Simulation summary

Compound & Space group & Functional & Remark & Result \\
\hline
CsVCl$_{6}$ & F-43m, #216 & MACE-MPA-0 (machine-learned potential) & - & unit cell volume 1268 Å³; number of formula units Z 4 \\
WTaNbMo$_{3}$ & Cmm2, #35 & PET-MAD-S 1.6 (machine-learned potential) & - & cell volume (12 atoms) 197.6 Å³ \\
LiAlSiS4 & I-4 & MS0 & - & cell volume V 298.4 Å³; number of formula units Z 2 \\
Li$_{2}$NiHfO$_{4}$ & I-4m2, #119 & r2SCAN & - & unit cell volume 150.7 Å³; number of formula units Z 2 \\
P$_{4}$SiSe$_{8}$ & F-43m, #216 & MS-B86bl & - & volume of the unit cell (Z = 4) 1269 Å³; volume per atom 24.40 Å³ \\
rhombohedral BiAlO3 & R3c & r2SCAN & - & volume of the unit cell (hexagonal axes) 332.7 Å³; number of atoms in the cell 30 \\
Ti6Mn3TlSn2 & Cmmm & r2SCAN & - & unit-cell volume 391.9 Å³; number of atoms in the cell 24 \\
LaZn & Pm-3m, #221 & LDA & - & cell volume V 49.55 Å³; number of formula units Z 1 \\
Cd$_{2}$MgHg$_{2}$ZnS$_{6}$ & Cm, #8 & PBEsol & - & volume of the conventional unit cell (Z = 2) 565.1 Å³; volume per atom 23.55 Å³ \\
BaAs$_{2}$Bi & C2/m, #12 & PBEsol & - & volume of the conventional unit cell (16 atoms) 479.8 Å³ \\
Pb2ZrTiO6 & Pmm2 & MACE-MPA-0 (machine-learned potential) & doubtful: it relaxed to a cell whose proportions differ from the given one's by over 8% & unit-cell volume (10 atoms) 147.3 Å³; volume per atom 14.73 Å³ \\
NiPdSi & P4/nmm, #129 & PBEsol & - & unit cell volume (Z = 2) 81.50 Å³ \\
Cr$_{3}$Ni & Cmmm, #65 & HSE06 & - & volume of the conventional unit cell 87.25 Å³; number of atoms in the cell 8; volume per atom 10.91 Å³ \\
BiBO$_{3}$ & Pna2$_{1}$, #33 & r2SCAN & - & volume of the unit cell (20 atoms) 248.6 Å³ \\
HfFeBC & P4/nmm, #129 & PBEsol & not the ground state & unit cell volume (Z = 2) 82.40 Å³ \\
GeSn$_{2}$ & P3m1, #156 & HSE06 & - & unit-cell volume (Z = 4) 372.9 Å³ \\
Hg$_{2}$TeO$_{4}$ & P2/c, #13 & MACE-MPA-0+D3(BJ) (machine-learned potential) & - & unit cell volume (14 atoms) 278.8 Å³ \\
SrIrNiP$_{2}$ & I-4m2, #119 & PBEsol & - & cell volume V (10 atoms) 173.2 Å³ \\
Heusler HfPd$_{2}$In & - & LDA & - & cell volume V (16 atoms) 267.4 Å³; volume per atom 16.71 Å³ \\
LaAs$_{2}$ & P2$_{1}$/c, #14 & HSE06 & - & cell volume V 301.5 Å³; number of formula units Z 4 \\
TaMo2 & Cmmm & PBEsol & - & cell volume 192.2 Å³; number of atoms in the cell 12; volume per atom 16.02 Å³ \\
PdCl$_{3}$ & C2, #5 & r²SCAN+rVV10 & - & conventional cell volume (16 atoms) 368.5 Å³ \\
K2NiF4-type Ca$_{2}$GeO$_{4}$ & - & rigid-ion Morse (force field) & - & volume of the conventional unit cell 164.3 Å³; number of formula units Z 2; volume per atom 11.73 Å³ \\
SrAg$_{2}$GeSe$_{4}$ & I222, #23 & r²SCAN+rVV10 & - & cell volume V (16 atoms) 401.8 Å³; volume per atom 25.11 Å³ \\